Calculated properties

Q: What does HSE06 give for B2AsP (I-42d) (temperature: 300)?
A: The BTE-predicted c-direction phonon thermal conductivity κ$_{ph}$ at 300 K in HSE06 is 296.32 W/m·K.